Crystal & Symmetry & Theory & Remark & Result \\
\hline
AcTe & Pm-3m & DFT (PBE) & - & total magnetic moment 0.3 μB per formula unit \\
BaTiMnP2O & Pmmm & DFT (PBEsol) & another spin order may be lower & magnetic moment 2.51 μB/formula unit \\
triclinic MnFe4 & P-1 & BEEF-vdW & another spin order may be lower & magnetic moment 9.39 μB per formula unit \\
orthorhombic CsFeSnS3 & Fmmm & r2SCAN+rVV10 & - & total spin moment per formula unit 0.00 μB \\
trigonal VPt3SSe7 & P3m1 & PBE+D3(BJ) & another spin order may be lower & total spin moment 1.42 μB/formula unit \\
ZnSiO3 & Pbca & r2SCAN meta-GGA & - & net magnetic moment 0.00 μB per formula unit \\
tetragonal Hf2CoAl8 & P4/mmm & r2SCAN meta-GGA & - & net magnetic moment 0.00 μB per formula unit \\
monoclinic Cu2SiS3 & - & HSEsol & - & total spin moment 0.00 μB per formula unit \\
tetragonal VNi6Al & P4/mmm & r2SCAN+rVV10 & - & magnetic moment per formula unit 0.00 μB \\
Ho4AlS2 & Cmcm & r2SCAN+rVV10 & 4f moments left out & total spin moment 0.00 μB/formula unit \\
Y2PdMn3Sn4 & P-4m2 & DFT (PBEsol) & another spin order may be lower & magnetic moment 10.34 μB/formula unit \\
rhombohedral CoNi & R-3m & BLYP & - & magnetic moment 2.24 μB per formula unit \\
Heusler MnCo2Sb & - & DFT (PBEsol) & - & net moment 5.87 μB/formula unit \\
orthorhombic Ba3Ir & Cmcm & rev-vdW-DF2 & - & total magnetic moment per formula unit 0.00 μB \\
cubic LiCu3HfTe4 & P-43m & r2SCAN meta-GGA & - & total magnetic moment 0.00 μB/formula unit \\
B2 CoAl & Pm-3m & r2SCAN+D4 & in its own antiferromagnetic order & magnetic moment 0.00 μB per formula unit \\
rhombohedral LiSr4CeZn4P7 & R3m & r2SCAN meta-GGA & - & net magnetic moment 0.00 μB/formula unit \\
Ge11SiN16 & Pm & r2SCANh & - & net moment 0.00 μB/formula unit \\
hexagonal CoPd & P-6m2 & DFT (PBE) & - & total spin moment per formula unit 2.29 μB \\
monoclinic Ac4Cu3IrO12 & C2/m & r2SCAN meta-GGA & - & net moment per formula unit 0.00 μB \\
Li2ZnSiO4 & Pc & r2SCAN+rVV10 & - & total magnetic moment per formula unit 0.00 μB \\
Tl2ReCl6 & Fm-3m & HISS & not the ground state & net moment m per formula unit 3.00 Bohr magnetons \\
MnRhTiS4 & Cm & r2SCAN meta-GGA & - & total magnetic moment per formula unit 4.00 μB \\
rhombohedral Sr24Ca7GeO32 & R3m & r2SCAN meta-GGA & - & net magnetic moment 0.00 μB/formula unit \\
orthorhombic LiCeSn2 & Cmcm & DFT (PBEsol) & other calculations of this phase find no net moment & total spin moment per formula unit 0.96 μB \\
orthorhombic Pr2Si & Pnma & r2SCAN meta-GGA & 4f moments left out & magnetic moment 1.79 μB/formula unit \\
SrTi2O2F4 & I4/mmm & r2SCAN meta-GGA & the magnetic order is undecided & total magnetic moment per formula unit 1.01 μB \\
CeRh2P2 & P4/nmm & r2SCAN meta-GGA & - & total magnetic moment 0.00 μB per formula unit \\
Na2AuSb & Cmcm & r2SCAN meta-GGA & - & total spin moment 0.00 μB per formula unit \\
orthorhombic Ca2MgAsN & Ima2 & r2SCAN meta-GGA & - & net moment 0.00 μB/formula unit \\
hexagonal BaVS3 & P63/mmc & r2SCAN meta-GGA & - & net moment 1.0 μB/formula unit \\
La2Cu2O5 & Pnma & r2SCAN+U & - & magnetic moment 0.00 μB/formula unit \\